Calculated properties

Task: estimate the r2SCAN shifted to the HSE06 gap result for Rb₂Ag(CO₃)₂ [C2/m, #12].
Answer: index of refraction for b-polarized light (589 nm) 1.37, RI at 589 nm (along a) 1.63 and n(589 nm, E ⊥ ab) 1.87

Task: estimate the r2SCAN+rVV10 shifted to the HSE06 gap result for C₉H₁₂N₄O [P2₁, #4].
Answer: index of refraction for b-polarized light (589 nm) 1.74, refractive index at 589 nm normal to the bc plane 1.74 and c-axis refractive index at 589 nm 1.84

Task: estimate the r2SCAN shifted to the HSE06 gap result for Sr₂BiAuO₆ [C2/m, #12].
Answer: RI at 589 nm (vibration direction 17° from a) 2.09, index of refraction for b-polarized light (589 nm) 2.28 and 589 nm refractive index for polarization 39° off the c-axis 2.38

Task: estimate the r2SCAN+rVV10 shifted to the HSE06 gap result for TlCaSCl [R3m, #160].
Answer: ordinary refractive index at 589 nm 2.30 and c-axis refractive index at 589 nm 2.29

Task: estimate the r2SCAN+rVV10 shifted to the HSE06 gap result for C₁₅H₁₃FN₂O₃ [P-1, #2].
Answer: refractive index n at 43° from [010] (λ = 589 nm) 1.52, RI at 589 nm (vibration direction 24° from a) 1.96 and 589 nm refractive index for polarization 47° off the c-axis 2.14

Q: What does r2SCAN+rVV10 shifted to the HSE06 gap give for Cs₂TeI₄Cl₂ [I4/mmm, #139]?
A: The ordinary refractive index at 589 nm is 3.11 and the c-axis refractive index at 589 nm is 2.18.

Q: What does r2SCAN shifted to the HSE06 gap give for BaZnH₄ [I4₁/amd, #141]?
A: The ordinary refractive index at 589 nm is 2.10 and the c-axis refractive index at 589 nm is 2.08.

Q: What does r2SCAN+rVV10 shifted to the HSE06 gap give for C₁₂H₁₂N₁₀O₁₀S₂Zn [P-1, #2]?
A: The RI at 589 nm (vibration direction 25° from a) is 1.61, the refractive index n at 29° from [010] (λ = 589 nm) is 1.72 and the 589 nm refractive index for polarization 56° off the c-axis is 1.81.